beta-mercury sulfide (F-43m), H_i center / a hydrogen-like model (on r2SCAN+rVV10's band mass) (remark: a hydrogen-like estimate) / trap depth of the deepest defect level, relative to the nearest band edge: 0.00 eV / donor CTL below the CB minimum: 0.00 eV
V2O5 (C2/m), Si on V's site / r2SCAN+rVV10, against HSE06's band edges / trap depth of the deepest defect level, relative to the nearest band edge: 1.51 eV / donor CTL below the CB minimum: 1.63 eV / defect acceptor level above the valence band edge: 1.85 eV / defect capture barrier Eb (classical): 0.19 eV / peak position of the acceptor luminescence band: 0.86 eV
ordered In1.5Al0.5O3 (R-3), Ni_i center / r2SCAN, against HSE06's band edges / trap depth of the deepest defect level, relative to the nearest band edge: 0.50 eV
Rb6HgSe4 (P63mc), As on Se's site / r2SCAN+rVV10, against HSE06's band edges / trap depth of the deepest defect level, relative to the nearest band edge: 0.92 eV / donor CTL below the CB minimum: 1.27 eV / acceptor transition level of the dopant relative to the valence-band maximum: 1.39 eV